First-principles data

Compound; Space group; Functional; Result
matlockite-type strontium chloride fluoride; -; rev-vdW-DF2; conventional cell volume (Z = 2) 118.0 Å³
Li₂NiGaO₄; P1̄; r²SCAN+U; "unit cell volume 68.88 Å³; number of atoms in the cell 8"